HISS gives rhombohedral InGaAsP (space group R3m, No. 160) a cell volume V (hexagonal axes) of 578.8 Å³ and a number of atoms in the cell of 24.

DFT-HSE06 predicts that monoclinic Ba2SrMgS4 (space group P2/m, No. 10) has a volume of the conventional unit cell of 219.5 Å³, a number of atoms in the cell of 8 and a volume per atom of 27.43 Å³.

DFT-r2SCAN gives trigonal RbNaTl2V2O7 (space group P3, No. 143) a volume of the conventional unit cell of 222.7 Å³ and a number of atoms in the cell of 13.

DFT-r2SCAN gives monoclinic CsGaH3 (space group C2/m, No. 12) a cell volume (20 atoms) of 448.2 Å³.

GFN1-xTB (tight binding) gives monoclinic SnGeSi10 (space group Cm, No. 8) a cell volume (24 atoms) of 548.3 Å³.

DFT-HSE06 gives tetragonal CaCo2SiSb (space group I4mm, No. 107) a cell volume of 167.7 Å³ and a number of formula units Z of 2.

PET-OMat-S (machine-learned potential) gives cubic Gd3CoSn (space group Pm-3m, No. 221) a unit cell volume (Z = 1) of 136.7 Å³.

DFT-r2SCAN gives tetragonal PdNiGe (space group P4/nmm, No. 129) a volume of the conventional unit cell (6 atoms) of 80.96 Å³.

DFT-r2SCAN gives monoclinic AcRh3O6 (space group C2/m, No. 12) a unit cell volume of 278.6 Å³ and a number of formula units Z of 2.

MACE-MPA-0 (machine-learned potential) predicts that pyrite-type SnO2 (space group Pa-3, No. 205) has a volume of the unit cell of 137.2 Å³ and a number of formula units Z of 4.

DFT-PBEsol gives monoclinic Nb4AsP3 (space group C2, No. 5) a unit-cell volume of 254.9 Å³, a number of formula units Z of 2 and a volume per atom of 15.93 Å³.

r²SCAN+rVV10 gives monoclinic Mn3FePb2F12 (space group C2, No. 5) a volume of the conventional unit cell (Z = 2) of 542.0 Å³ and a volume per atom of 15.06 Å³.